DFT-PBEsol predicts that monoclinic ordered SiTe1.5S0.5 [#5] has a CBM effective mass of 0.46 m_e. DFT-r2SCAN gives monoclinic hilgardite (Ca2B5O9Cl·H2O) an electron effective mass m_n* (density of states) of 0.56 m_e, a N_C (300 K) of 1.1e+19 cm⁻³, an energy difference between the first and second conduction bands of 0.61 eV, a m_h* of 10 m_e, a density-of-states mass m_d* for holes of 12 m_e and a VB effective density of states at 300 K of 1e+21 cm⁻³. r2SCAN+rVV10 gives SnGeF4 [P21] a bulk elastic modulus of 21 GPa. DFT-r2SCAN gives trigonal Ba3Ga2HfO8 [#164] an EFG tensor eigenvalue V_zz for Ga of -9.66 ×10²¹ V/m², an electric field gradient asymmetry η at the gallium nucleus of 0.00, a magnitude of e²qQ/h at the Ga site of 39.9 MHz, a maximum gallium nuclear quadrupole resonance (NQR) frequency of 20.0 MHz, an EFG tensor eigenvalue V_zz for Hf of -5.88 ×10²¹ V/m² and an electric field gradient asymmetry η at the hafnium nucleus of 0.00. r2SCAN+rVV10 gives C16H28CuN4O14 [P-1] a formation energy per atom of -0.61 eV/atom. DFT-r2SCAN gives tetragonal Cs3Ag2I [#123] (+3% uniaxial strain along [100]) an average volume per atom of 46.7 Å^3/atom. r2SCAN+rVV10 gives monoclinic Cd(C4H3O2N2)Cl·H2O [#14] a bulk elastic modulus of 28 GPa. r2SCAN+rVV10 gives triclinic C13H16Br2Zr [#2] a zirconium 4d occupation number per atom of 2.5, a carbon 2p occupation number per atom of 3.1, a hydrogen 1s occupation number per atom of 0.7, a band center ε_1s − E_VBM of occupied H states of -5.82 eV, a bromine 4p occupation number per atom of 5.4 and a band center ε_4p − E_VBM of occupied Br states of -2.18 eV. PBE0 predicts that rhombohedral Ra6YAc(BO3)6 [#148] has an average volume per atom of 15.8 Å^3/atom. DFT-r2SCAN gives orthorhombic Mg3SeS2 [#71] a CBM effective mass of 0.34 m_e. DFT-r2SCAN predicts that SnPtO4 [Cmmm] has an average volume per atom of 11.6 Å^3/atom. DFT (LDA) predicts that ScRhNi2 [P4/mmm] has a net magnetic moment μ of 0.00 μ_B/atom. DFT-r2SCAN gives LiPaZrS4 [Imma] a net magnetic moment μ of 0.27 μ_B/atom. DFT-r2SCAN gives monoclinic KPrP4O12 [#4] (remark: without LO-TO splitting) a maximum zone-center phonon frequency (no LO-TO splitting) of 1326 cm^-1. DFT-r2SCAN gives orthorhombic LiNb2O5 [#63] a superconducting transition temperature for μ* = 0.10 of 0.00 K and a superconducting transition temperature for μ* = 0.16 of 0.00 K. r2SCAN with HSE06 band edges gives zinc on the copper site (Zn_Cu) in orthorhombic Cu2ZnSiS4 a no. of unpaired e⁻ (charge +1) of 0.00, a no. of unpaired e⁻ (charge 0) of 1 and a no. of unpaired e⁻ (charge -1) of 0.00.